HfTa2S5Se (P3m1) was studied in r2SCAN+D3(BJ)+SOC, where its unit cell volume (Z = 1) equals 186.6 Å³. Zr6PdGa (Pm-3) was studied in TM, where its unit cell volume equals 161.7 Å³ and its number of atoms in the cell equals 8. VNbO4 (Cm) was studied in PET-OMat-S (machine-learned potential), where its unit cell volume (Z = 4) equals 323.6 Å³. Within DFT-PBEsol, Rh7Al3 (C2/m) is found to have a unit cell volume (20 atoms) of 271.7 Å³ and a volume per atom of 13.59 Å³.